| formula | space group | system | method | remark | energy of formation [eV] |
|---|---|---|---|---|---|
| CrCoSi | Pnma, #62 | neutral missing Co atom, in the cobalt-rich limit | r²SCAN | - | 2.2 |
| ordered HfSe₁.₅Te₀.₅ | C2/m, #12 | neutral interstitial O, 24-atom supercell, referenced to the pure elements | r²SCAN+D3(BJ) | doubtful | -1.7 |
| Ta8Pt | I4/mmm | neutral Ta vacancy (14-fold site), 27-atom cell, Ta-rich | MACE-MPA-0 (machine-learned potential) | - | 3.0 |
| Mn₂₃C₆ | Fm-3m, #225 | neutral missing C atom, in the carbon-rich limit | r²SCAN | - | 1.2 |
| CsCdZn3As3 | Pmm2 | neutral As vacancy (next to 2 Cd and 6 Zn), 32-atom cell, from the pure elements | optPBE-vdW | doubtful: it includes the strain energy of another functional's geometry | 0.7 |
| Ti₂Ru₃Ir₃Al₄ | Imm2, #44 | neutral missing Ru atom (site 2 of 3), 24-atom supercell, referenced to the pure elements | rev-vdW-DF2 | doubtful: it includes the strain energy of another functional's geometry | 2.1 |
| MgPdGa | I4mm, #107 | neutral missing Mg atom, 27-atom supercell, referenced to the pure elements | SCAN+rVV10 | doubtful: it includes the strain energy of another functional's geometry | 1.7 |
| Pt12Pd3Ga | P4/mmm | neutral Pd vacancy (site 2 of 2), 32-atom cell, from the pure elements | vdW-DF2 | doubtful: it includes the strain energy of another functional's geometry | -0.9 |
| Hf₃RhCoCuAl₃ | P-6, #174 | neutral Al-on-Hf antisite, 27-atom supercell, referenced to the pure elements | r²SCAN+SOC | doubtful: it includes the strain energy of another functional's geometry | 1.1 |
| In3GaN4 | Cm | neutral N vacancy (site 3 of 8), 32-atom cell, from the pure elements | PET-OMat-S (machine-learned potential) | - | 1.2 |
| Hf₄VC₅ | I4/mmm, #139 | neutral missing Hf atom (site 2 of 2), 50-atom supercell, referenced to the pure elements | r²SCAN+SOC | doubtful: it includes the strain energy of another functional's geometry | 8.6 |
| Cs₃K₂AuAs₂ | R-3m, #166 | neutral interstitial Ar, 32-atom supercell, referenced to the pure elements | N12 | - | 1.6 |